MACE-MPA-0 (machine-learned potential) run on monoclinic Pb₇Se₂Te₅ (No. 12) finished: lowest optical phonon at the zone centre (negative if imaginary) = 11.60 cm⁻¹
r²SCAN run on trigonal K₃PaSi₂O₈ (No. 164) finished: electron density of states mass = 23 m_e, effective density of conduction states at 300 K = 2.7e+21 per cm³, distance to the next conduction band = 0.47 eV, hole mass = 7.9 m_e, hole density of states mass = 14 m_e, effective density of valence states at 300 K = 1.3e+21 per cm³
r2SCAN+rVV10 run on CuCl (110) [F4̄3m] with a RuP₂ (010) [Pnnm] overlayer finished: work of separation = 1.40 J/m², shortest distance across = 2.16 Å, interface dipole = 0.29 eV
r²SCAN run on AgInₓAl₁₋ₓO₂ (x = 0.733) (No. 166), configurationally random alloy finished: mixing energy = 32.4 meV/atom, interaction parameter = 0.663 eV per shared site, density = 7.02 g/cm³, volume above Vegard's law = -0.1 %
r2SCAN+rVV10 run on monoclinic NaLiPbSe₂ (No. 12) finished: volume = 25.2 Å³/atom
r2SCAN + spin-orbit coupling run on cubic Ba₄AgSb₃O₁₂ (No. 229), CB electrons (remark: The undoped crystal's own electrons and holes change the coefficient by 10 μV/K or more up to 10¹⁸ per cm³ at 600 K and up to 10¹⁹ at 900 K, and the second set's often at heavier doping and lower temperature too. Those values hang on the gap, and on giving electrons and holes the same relaxation time. r2SCAN usually makes a gap too narrow. HSE06 gives these bands a gap of 1.23 eV) finished: Seebeck coefficient at 300 K (doping 1e+18 per cm³) = -322 μV/K, Seebeck coefficient at 300 K (doping 1e+19 per cm³) = -143 μV/K, Seebeck coefficient at 300 K (doping 1e+20 per cm³) = -38 μV/K
r2SCAN+U run on orthorhombic CoF₂ (No. 62) finished: Neel temperature = 20 K, mean field temperature = 30 K, Curie Weiss temperature = -26 K, magnon bandwidth = 5.5 meV, fastest magnon speed = 1.6 km/s [experiment: CoF2 (rutile, P42/mnm): Néel temperature 37 K, Curie-Weiss temperature -50 K (Curie-Weiss fit above about 50 K)]
r²SCAN run on tetragonal CuAlSiSe₄ (No. 82) finished: bulk modulus = 46 GPa
r2SCAN+rVV10 run on monoclinic Bi₄SnS₇ (No. 8) finished: energy above hull = 49 meV/atom, cohesive energy = 3.35 eV/atom, density = 6.48 g/cm³, formation energy with spin-orbit coupling = -0.312 eV/atom
r²SCAN run on Y2O2(SO4) (C2/c) finished: energy above hull = 0.0 meV/atom, cohesive energy = 6.09 eV/atom, density = 4.79 g/cm³
GGA-PBEsol run on triclinic Cd₂MgZn₃S₆ (No. 1) finished: volume = 21.4 Å³/atom
r²SCAN run on cubic Pd₆Al₂B (No. 225) finished: states at the Fermi level per eV per atom of its element (Pd 4d) = 0.29, states at the Fermi level per eV per atom of its element (Al 3p) = 0.50, states at the Fermi level per eV per atom of its element (B 2p) = 0.24
r²SCAN run on SrFeO6I (P312), (11-20) surface, 10.4 Å film (remark: not the ground state) finished: surface ionization energy = 6.51 eV
r2SCAN + spin-orbit coupling run on hexagonal Fe₇C₃ finished: spin magnetisation = 1.90 T
r2SCAN with HSE06 band edges run on monoclinic Sr₆Y₂Al₄O₁₅ (No. 5), v_Sr, multiplicity 4, Wyckoff letter c, fractional position 0.16, 0.56, 0.97 (remark: further charges may be stable) finished: zero phonon line (electron capture at charge -1) = 4.06 eV, relaxation energy (electron capture at charge -1) = 1.24 eV, mean phonon energy (electron capture at charge -1) = 57 meV, lower bound on the Huang Rhys factor (electron capture at charge -1) = 21.6, classical barrier to nonradiative capture (electron capture at charge -1) = 1.61 eV, emission peak if radiative (electron capture at charge -1) = 2.82 eV
r²SCAN run on tetragonal Ta₃Mo₂Fe (No. 123) finished: shear modulus = 82.6 GPa, Young's modulus = 221 GPa, Poisson ratio = 0.34, density = 13.7 g/cm³, hydrostatic bulk modulus = 225 GPa, universal anisotropy index = 0.45
r²SCAN run on orthorhombic Pr₂Rh₃Ge₅ (No. 72) finished: states at the Fermi level per eV per atom of its element (Pr 5d) = 0.51, states at the Fermi level per eV per atom of its element (Rh 4d) = 0.48, states at the Fermi level per eV per atom of its element (Ge 4s) = 0.034, states at the Fermi level per eV per atom of its element (Ge 4p) = 0.27
r2SCAN+U run on Ni15Ti4O24 (P-3m1) (remark: without scattering by spins) finished: lattice thermal conductivity along a at 300 K by the Boltzmann equation in r2SCAN+U = 15.81 W/(m K), lattice thermal conductivity along b at 300 K by the Boltzmann equation in r2SCAN+U = 15.81 W/(m K), lattice thermal conductivity along c at 300 K by the Boltzmann equation in r2SCAN+U = 14.69 W/(m K), lattice thermal conductivity in its best direction at 300 K by the Boltzmann equation in r2SCAN+U = 15.81 W/(m K), mean lattice thermal conductivity with one isotope of each element at 300 K by the Boltzmann equation in r2SCAN+U = 15.81 W/(m K)
Boltzmann equation in the hybrid HSE06 run on Sr3Sc4O9 (R3), temperature: 300 finished: mean lattice thermal conductivity at 300 K by the Boltzmann equation in HSE06 = 2.40 W/(m K), lattice thermal conductivity in its worst direction at 300 K by the Boltzmann equation in HSE06 = 2.21 W/(m K), ratio of the best direction's lattice thermal conductivity to the worst's at 300 K by the Boltzmann equation in HSE06 = 1.26, mean width of the phonons, as a share of their frequency, at 300 K by the Boltzmann equation in HSE06 = 3.78 %, share of the lattice thermal conductivity that is tunnelling between modes at 300 K by the Boltzmann equation in HSE06 = 27.97 %
HSE run on monoclinic Hf₄Fe₂Sn₅ (No. 10) finished: theoretical band gap = 0.00 eV
r²SCAN run on tetragonal Cd₃Dy (No. 139), under uniaxial strain of -2.4% in the [110] direction (remark: doubtful: the cells may differ in a second way, such as a distortion that only some of them made, so their differences needn't come from the stated change) finished: largest spin moment on one atom = 4.599 μB
r²SCAN run on La2RuRhB2N2 (P-4m2) finished: shear modulus = 67.3 GPa, Young's modulus = 179 GPa, Poisson ratio = 0.33, density = 7.86 g/cm³, hydrostatic bulk modulus = 175 GPa, universal anisotropy index = 0.68
r2SCAN with HSE06 band edges run on Y3BiO3 (C2/m), Cr on Y's site, site 4i at 0.13 0 0.9, in the growth that favours it most (remark: further charges may be stable) finished: formation energy with Fermi level in mid gap = 1.15 eV
r2SCAN+rVV10 run on PtSe₂/SnS₂ heterobilayer finished: binding energy = 13.25 meV/Å², spacing = 3.447 Å, interface dipole = 0.037 eV